First-principles data

| formula | space group | theory | result |
|---|---|---|---|
| φ-AgIn2 | I4/mcm | PBEsol | cell volume 261.3 Å³; number of atoms in the cell 12; volume per atom 21.78 Å³ |
| HfNiSi$_{4}$ | No. 12 | r2SCAN | cell volume 184.5 Å³; number of atoms in the cell 12; volume per atom 15.38 Å³ |
| Ba$_{5}$Cd$_{5}$Zn | No. 38 | SevenNet-0 (machine-learned potential) | cell volume 805.0 Å³; number of formula units Z 2 |
| BaLi2S2 | P-3m1 | r2SCAN+D3(BJ) | cell volume 112.6 Å³; number of atoms in the cell 5 |